With r²SCAN, we obtain for cubic Co2 Ir1 Mn1 in Fm-3m, no. 225 a formation enthalpy of -0.15 eV/atom. Calculations on orthorhombic Ce1 Te3 in Cmcm, no. 63 with optB86b-vdW yield a formation enthalpy of -0.99 eV/atom. With GGA-PBEsol, we obtain for RbCdSbBr3Cl3 in P1 a formation enthalpy of -1.18 eV/atom. Calculations on tetragonal Ga2 In1 in I4/mmm, no. 139 with r²SCAN yield a formation enthalpy of 0.12 eV/atom. Calculations on tetragonal Cr1 Ta5 in P4/mmm, no. 123 with SevenNet-l3i5 (machine-learned potential) yield a formation enthalpy of 0.02 eV/atom. With PET-MAD-S 1.6 (machine-learned potential), we obtain for a sheet of rhombohedral H1 Nb1 S2 in R3m, no. 160 (number of layers: 1) (remark: doubtful: it includes the strain energy of another functional's geometry) a formation enthalpy of -0.92 eV/atom. With r²SCAN, we obtain for hexagonal Au1 C2 Zn1 Zr4 in P-6m2, no. 187 a formation enthalpy of -0.67 eV/atom. Calculations on RuAl2 in I4/mmm with r²SCAN yield a formation enthalpy of -0.76 eV/atom. Calculations on Ag4CuAuNb2Te8 in I-4m2 with r²SCAN yield a formation enthalpy of -0.32 eV/atom. Calculations on orthorhombic Ca1 Mn1 O4 Si1 in Pnma, no. 62 with r2SCAN+U yield a formation enthalpy of -2.99 eV/atom. With optB86b-vdW, we obtain for pyrite-type OsTe2 a formation enthalpy of -0.05 eV/atom. Calculations on palmierite-type Ba3Nb2O8 in R-3m, no. 166 with r²SCAN yield a formation enthalpy of -3.16 eV/atom.